| Compound | Space group | Theory | Lowest optical vibration [cm⁻¹] |
|---|---|---|---|
| CuBeF$_4$ | P2$_1$/c, monoclinic | r2SCAN+U+rVV10 | 49 |